formula, symmetry, functional, result
SnOF₂, "Cmcm, orthorhombic", r2SCAN+rVV10, volume of the unit cell (16 atoms) 201.0 Å³
SnIrTeSe6, C2/m, r2SCAN+rVV10, volume of the unit cell (Z = 4) 891.7 Å³; volume per atom 24.77 Å³
CdBH₅, "C2/c, monoclinic", SevenNet-l3i5 (machine-learned potential), volume of the unit cell 302.7 Å³; number of atoms in the cell 28; volume per atom 10.81 Å³
HgPdRbCsI₆, "I4̄m2, tetragonal", DFT (PBE), volume of the unit cell (20 atoms) 883.4 Å³
matlockite-type BaClF, "P4/nmm, tetragonal", vdW-DF2, volume of the unit cell 149.3 Å³; number of formula units Z 2
Al₂Cu₂Te₂SeS, "P1, triclinic", DFT (PBEsol), volume of the unit cell (8 atoms) 183.5 Å³
Re₃Ge, "R3̄c, rhombohedral", DFT (r2SCAN), "volume of the unit cell (hexagonal axes, 24 atoms) 365.3 Å³; volume per atom 15.22 Å³"
NaVSb2, P-6m2, r2SCAN+rVV10, volume of the unit cell 285.7 Å³; number of atoms in the cell 12
C₂₂H₃₂N₁₂O₁₀Zn, "P1̄, triclinic", r2SCAN+rVV10, volume of the unit cell (77 atoms) 659.1 Å³; volume per atom 8.560 Å³
TaYO₄, "P4̄m2, tetragonal", PET-OMAD-S (machine-learned potential), volume of the unit cell (Z = 1) 67.11 Å³
SnAuIn, "F4̄3m, cubic", DFT (PBEsol), volume of the unit cell (Z = 4) 287.6 Å³
ZnEr₂BaO₅, "Pnma, orthorhombic", r2SCAN+D4, volume of the unit cell 481.0 Å³; number of atoms in the cell 36
ordered In₀.₇₅Ga₀.₂₅Sb, "Pm, monoclinic", DFT (PBEsol), volume of the unit cell (8 atoms) 264.2 Å³
FeSr₂O₃H, "Immm, orthorhombic", SevenNet-l3i5 (machine-learned potential), volume of the unit cell (Z = 2) 188.6 Å³; volume per atom 13.47 Å³
W₂SSe₃, "P2₁/m, monoclinic", GFN1-xTB (tight binding), volume of the unit cell 220.6 Å³; number of formula units Z 2
Y₂SiCrO₈, "I4̄, tetragonal", WC, volume of the unit cell (24 atoms) 269.3 Å³
RuZrSi, "P6̄2m, hexagonal", PET-OMAD-S (machine-learned potential), volume of the unit cell 140.0 Å³; number of atoms in the cell 9
LiH, Fm-3m, r2SCAN+rVV10, volume of the unit cell (Z = 4) 63.92 Å³
Mo₂Ti₂Se₅Te₃, "P3m1, trigonal", rVV10, volume of the unit cell 288.7 Å³; number of formula units Z 1
AlBiLaScO₆, "R3, rhombohedral", DFT (PBEsol), "volume of the unit cell (hexagonal axes, 30 atoms) 359.2 Å³"
Zr2NH3, P-3m1, DFT (r2SCAN), volume of the unit cell (6 atoms) 52.02 Å³; volume per atom 8.670 Å³
Bi₆PbS₁₀, "R3̄m, rhombohedral", PET-OMat-S+D3(BJ) (machine-learned potential), volume of the unit cell (hexagonal axes) 1304 Å³; number of atoms in the cell 51; volume per atom 25.56 Å³
V₂Ta₄Sr₅Ba₂O₂₁, "R32, rhombohedral", DFT (r2SCAN), volume of the unit cell (hexagonal axes) 1334 Å³; number of atoms in the cell 102
Sn₈AgAu₆, "R3̄, rhombohedral", PET-OMat-S (machine-learned potential), "volume of the unit cell (hexagonal axes, 45 atoms) 1115 Å³; volume per atom 24.77 Å³"